{"formula": "CuAu-ordered InGaSb2", "sg": "P-4m2", "xc": "r2SCAN", "conventional cell volume [Å³]": 128.1, "number of formula units Z": 1}
{"formula": "InGaAlN3", "sg": "Cm, no. 8", "xc": "PET-OMat-S+D3(BJ) (machine-learned potential)", "conventional cell volume [Å³]": 298.8, "number of atoms in the cell": 24}
{"formula": "AgCrSe2", "sg": "R3m", "xc": "CHGNet 0.3.0 (machine-learned potential)", "conventional cell volume (hexagonal axes) [Å³]": 257.0, "number of formula units Z": 3, "volume per atom [Å³]": 21.42}
{"formula": "HfTa3C2", "sg": "C2/m, no. 12", "xc": "rev-vdW-DF2", "conventional cell volume [Å³]": 341.7, "number of formula units Z": 4, "volume per atom [Å³]": 14.24}
{"formula": "Ga2LuAlO6", "sg": "R3, no. 146", "xc": "SevenNet-0 (machine-learned potential)", "conventional cell volume (hexagonal axes) [Å³]": 314.5, "number of formula units Z": 3}
{"formula": "PbGe3", "sg": "Cmcm", "xc": "r2SCAN", "conventional cell volume [Å³]": 435.6, "number of atoms in the cell": 16}
{"formula": "Cd2Zn2S3Se", "sg": "P3m1", "xc": "MACE-MPA-0 (machine-learned potential)", "conventional cell volume [Å³]": 192.9, "number of formula units Z": 1, "volume per atom [Å³]": 24.12}
{"formula": "Ba5Er2Al2ZrO13", "sg": "P63/mmc, no. 194", "xc": "r2SCAN", "conventional cell volume (Z = 2) [Å³]": 764.1}
{"formula": "CaNiO3", "sg": "P-1, no. 2", "xc": "r²SCAN+U", "conventional cell volume [Å³]": 111.1, "number of formula units Z": 2, "volume per atom [Å³]": 11.11}
{"formula": "hexagonal delafossite CuScO2", "xc": "PBEsol", "conventional cell volume [Å³]": 100.2, "number of formula units Z": 2}
{"formula": "β-Fe2O(PO4)", "xc": "r²SCAN+U", "conventional cell volume [Å³]": 360.3, "number of atoms in the cell": 32, "volume per atom [Å³]": 11.26}
{"formula": "SnWO5", "sg": "C2", "xc": "r2SCAN", "conventional cell volume [Å³]": 334.0, "number of atoms in the cell": 28}
{"formula": "LiSc3Pd2", "sg": "Fd-3m", "xc": "r2SCAN", "conventional cell volume [Å³]": 1755, "number of atoms in the cell": 96}
{"formula": "Rb4Ge(P2S6)2", "sg": "C2/c, no. 15", "xc": "HSE06+D3", "conventional cell volume [Å³]": 2162, "number of formula units Z": 4}
{"formula": "Ta2NbGe2", "sg": "P4/mbm, no. 127", "xc": "HSE06", "conventional cell volume [Å³]": 164.8, "number of atoms in the cell": 10}
{"formula": "hexagonal YAlO3", "sg": "P63/mmc", "xc": "r²SCAN+D4", "conventional cell volume [Å³]": 116.8, "number of formula units Z": 2}
{"formula": "Li2ZnCl4", "sg": "I-4, no. 82", "xc": "r²SCANh", "conventional cell volume (14 atoms) [Å³]": 318.8}
{"formula": "Ni5Zn2Ge", "sg": "Pmm2, no. 25", "xc": "r2SCAN", "conventional cell volume (Z = 1) [Å³]": 90.80}
{"formula": "Ba2ZrSnO6", "sg": "Fm-3m, no. 225", "xc": "PBEsol", "conventional cell volume [Å³]": 572.0, "number of atoms in the cell": 40}
{"formula": "Fr4CuGaTe4", "sg": "I222", "xc": "r²SCAN+rVV10", "conventional cell volume [Å³]": 862.6, "number of atoms in the cell": 20, "volume per atom [Å³]": 43.13}
{"formula": "Na4SrCSe", "sg": "P-6m2", "xc": "PBEsol", "conventional cell volume [Å³]": 169.9, "number of atoms in the cell": 7, "volume per atom [Å³]": 24.28}
{"formula": "AgGeSiTe4", "sg": "C2/c, no. 15", "xc": "r²SCAN+rVV10", "conventional cell volume (Z = 8) [Å³]": 1779}
{"formula": "KSrTaS4", "sg": "P21/m, no. 11", "xc": "r²SCAN+rVV10", "conventional cell volume (Z = 2) [Å³]": 392.0}
{"formula": "TaRuFeZn", "sg": "F-43m, no. 216", "xc": "SevenNet-l3i5 (machine-learned potential)", "conventional cell volume [Å³]": 224.9, "number of atoms in the cell": 16, "volume per atom [Å³]": 14.05}